First-principles data

RhTaO4 (I41md); DFT-r2SCAN; phonon entropy S_ph(50 K) 6.0 J/(mol K); phonon entropy S_ph(100 K) 24.0 J/(mol K); phonon entropy S_ph(200 K) 67.2 J/(mol K); phonon entropy S_ph(298 K) 106.2 J/(mol K); phonon entropy S_ph(600 K) 193.8 J/(mol K); phonon entropy S_ph(1000 K) 265.8 J/(mol K)
Cr3Sn (Pm-3n); PBEsol+DMFT; electronic heat capacity coefficient 13.100 mJ/(mol K²)
Ba3Bi(BO3)3 (R-3); DFT-r2SCAN; C_V,m at 50 K 83 J/(mol K); C_V,m at 100 K 166 J/(mol K); C_V,m at 200 K 240 J/(mol K); C_V,m at 298 K 283 J/(mol K); C_V,m at 600 K 350 J/(mol K); C_V,m at 1000 K 378 J/(mol K)
BaMnAsF (P4/nmm); DFT-r2SCAN; phonon entropy S_ph(50 K) 15.2 J/(mol K); phonon entropy S_ph(100 K) 48.0 J/(mol K); phonon entropy S_ph(200 K) 102.0 J/(mol K); phonon entropy S_ph(298 K) 138.8 J/(mol K); phonon entropy S_ph(600 K) 206.4 J/(mol K); phonon entropy S_ph(1000 K) 256.8 J/(mol K)
Ni3Te4 (R-3m); PBEsol+DMFT; electronic heat capacity coefficient 14.140 mJ/(mol K²)
Cu2HfGa (Fm-3m); DFT-r2SCAN; energy above hull (E_hull) 72 meV/atom; E_coh 4.53 eV atom⁻¹; total density of states (TDOS) at E_F 0.27 per eV per atom; γ_bare 2.52 mJ/(mol K²); ρ 10.77 g/cc; spin-orbit-corrected formation energy per atom -0.276 eV atom⁻¹
La2RuFeSi4 (Amm2); PBEsol+DMFT; electronic heat capacity coefficient 13.432 mJ/(mol K²)
Sc2MgRh3 (P-3m1); DFT-r2SCAN; energy above hull (E_hull) 6 meV/atom; E_coh 5.28 eV atom⁻¹; total density of states (TDOS) at E_F 0.30 per eV per atom; γ_bare 4.26 mJ/(mol K²); ρ 7.35 g/cc
Ba3S2Se (P-3m1); DFT-PBEsol; molar heat capacity at constant pressure and 300 K 147.54 J/(mol K); standard entropy at 298.15 K 250.02 J/(mol K); mean long-wavelength refractive index 2.276; optical anisotropy Δn (n_e − n_o) -0.003
Ca6ZrO8 (Fm-3m); DFT-r2SCAN; C_V,m at 50 K 27 J/(mol K); C_V,m at 100 K 116 J/(mol K); C_V,m at 200 K 250 J/(mol K); C_V,m at 298 K 308 J/(mol K); C_V,m at 600 K 356 J/(mol K); C_V,m at 1000 K 368 J/(mol K)
YMgNi2Ge2 (P-3m1); DFT-r2SCAN; energy above hull (E_hull) 10 meV/atom; E_coh 4.43 eV atom⁻¹; total density of states (TDOS) at E_F 0.49 per eV per atom; γ_bare 6.90 mJ/(mol K²); ρ 6.38 g/cc
amorphous Al0.8Ca0.2O0.685N0.476; r²SCAN+rVV10 (remark: a learned potential made the glass); S_vib at T = 300 K 1.72 k_B per atom; zero point energy E_ZP 86.3 meV/atom
Ta8CoSi3 (P422); PBEsol+DMFT; electronic heat capacity coefficient 26.65 mJ/(mol K²)
GeAs2 (Pa-3); DFT-r2SCAN; lowest Γ-point phonon frequency excluding acoustic modes (imaginary reported as negative) 54.85 cm-1; linear CTE α_avg (300 K) 14.94 ×10⁻⁶ K⁻¹; average Grüneisen parameter at 300 K 1.576; molar heat capacity at constant pressure and 300 K 73.71 J/(mol K); standard entropy at 298.15 K 110.70 J/(mol K)
Pd3Pt2Zn (Cmmm); DFT-r2SCAN; energy above hull (E_hull) 5 meV/atom; E_coh 4.45 eV atom⁻¹; total density of states (TDOS) at E_F 0.87 per eV per atom; γ_bare 12.30 mJ/(mol K²); ρ 14.55 g/cc; spin-orbit-corrected formation energy per atom -0.257 eV atom⁻¹
Ba2Sr4Bi3O2 (I4/mmm); r²SCAN+rVV10; energy above hull (E_hull) 91 meV/atom; E_coh 4.11 eV atom⁻¹; total density of states (TDOS) at E_F 0.49 per eV per atom; γ_bare 12.6 mJ/(mol K²); ρ 5.99 g/cc; spin-orbit-corrected formation energy per atom -1.803 eV atom⁻¹